Calculated properties

crystal  symmetry  system  functional  remark  surface formation energy [J m-2]
trigonal BaPb$_2$TeSe$_2$(01$\bar{1}$1) surface  No. 164  -  r2SCAN+rVV10  -  0.5
tetragonal Ba$_2$S$_3$(211) surface  No. 109  -  r2SCAN+rVV10  -  0.6
monoclinic SrP$_7$(001) surface  No. 14  outermost layer P, subsurface Sr  DFT-r2SCAN  -  0.7
NaIBr2  P63/mmc  (11-20) surface, 11.5 Å film  SCAN+rVV10  doubtful: it includes the strain energy of another functional's geometry  0.2
orthorhombic calcium orthostannate (Ca$_2$SnO$_4$)  No. 61  (110)-oriented surface  DFT-r2SCAN  -  1.2
orthorhombic HfZr$_3$NbN$_5$(010) surface  No. 44  9.0 Å thick layer  DFT-PBEsol  -  1.6
zircon-type neodymium chromate(V)  -  (310)-oriented surface  DFT-r2SCAN  -  0.7
monoclinic Sc$_4$GeTe$_4$(31$\bar{2}$) surface  No. 12  outermost layer Sc, subsurface Sc$_2$GeTe$_4$  r2SCAN+rVV10  -  0.6
cubic ordered GaSb$_{0.25}$As$_{0.75}$(100) surface  No. 215  -  r2SCAN+rVV10  -  1.0
BaGeS3  P21/c  (10-1) surface, ending in BaS over S  r2SCAN+rVV10  -  0.6
tetragonal LaCoPdSb$_2$(110) surface  No. 129  6.8 Å thick layer  vdW-DF2  doubtful: it includes the strain energy of another functional's geometry  0.7
monoclinic RbHf$_5$Te$_8$(20$\bar{1}$) surface  No. 12  -  DFT-r2SCAN  -  0.2